We ran r²SCAN+rVV10 on ZnO–Ga2O3–SnO2–In2O3 glass (67.5 mol% ZnO, 13 mol% Ga2O3, 14.2 mol% SnO2, 5.3 mol% In2O3) (remark: a learned potential made the glass) and found that its ρ is 5.903 g cm⁻³, its Young modulus is 110.006 GPa, its cation coordination number (mean) is 4.658, its mean bond distance is 2.002 Å and its formation energy is -1.727 eV/atom.
When Bi4FeS7 (C2/m, No. 12) is calculated with r2SCAN, the shear modulus of elasticity is 22.3 GPa, the Young modulus is 55.9 GPa, the negative ratio of transverse to axial strain is 0.26, the mass density is 6.31 g cm⁻³, the bulk modulus (K) is 37.2 GPa and the A_U is 1.5.